DFT results

Re3OsN (Pmma) | DFT-r2SCAN | volumetric mass density 20.12 g cm⁻³ | decomposition energy ΔE_d (compound minus competing phases) -5 meV atom⁻¹ | cohesive energy E_c 7.21 eV/atom | density of states at the Fermi level 0.35 per eV per atom
Ba2TlSbO6 (I4/m), at 4 gigapascals | DFT-PBEsol (remark: without LO-TO splitting) | ω_max(Γ) 705 cm^-1
amorphous Zr58Hf23Sr19 oxide | DFT-r2SCAN (remark: a learned potential made the glass) | static dielectric constant 22.122
RbLiHfS3 (Cmcm) | DFT-r2SCAN | rms displacement of Rb along the a axis at 298 K 0.132 Å | √⟨u_b²⟩ of Rb at 298 K 0.128 Å | rms displacement of Rb along c at 298 K 0.154 Å | rms displacement of Li along the a axis at 298 K 0.108 Å | √⟨u_b²⟩ of Li at 298 K 0.140 Å | rms displacement of Li along c at 298 K 0.100 Å
Ba2SrCaSe3S (P1) | DFT-PBEsol | mean atomic volume 30.4 Å³/atom
C15 ZrZn2 (Fd-3m) | DFT-r2SCAN | average on-site IFC (Zr) 120 N/m | average on-site IFC (Zn) 97 N/m
TiFeCoSi (F-43m), -0.75% equibiaxial strain in (001) | MACE-MPA-0 (machine-learned potential) | mean atomic volume 11.4 Å³/atom
GaSiSe (R-3m), T/K = 300 | r2SCAN+rVV10 | median v_g (heat carriers, highest-κ direction) 2.1 km/s | median lifetime of the phonons responsible for heat conduction along the easiest heat-flow direction 69 ps
YRuGa4 (P21/m) | DFT-r2SCAN | hyperbolic spectral bandwidth Δ(ħω) 0.00 eV | mean imaginary part of the interband dielectric function from 800 to 2500 nm 47
Ca2CoIr3Ge4 (P-4m2) | DFT-r2SCAN | principal component of the electric field gradient at the calcium site 1.15 ×10²¹ V/m² | η of the EFG at Ca 0.21 | Ca quadrupolar coupling constant C_Q (absolute value) 1.13 MHz | highest Ca NQR frequency 0.242 MHz | principal component of the electric field gradient at the cobalt site -4.13 ×10²¹ V/m² | η of the EFG at Co 0.04
Ca12Rh5 (I4/m) | DFT-r2SCAN | Fermi-level density of states 0.33 per eV per atom
Rb2VIBr5 (Imm2) | r2SCAN+U+rVV10 | calculated VBM–CBM gap 0.30 eV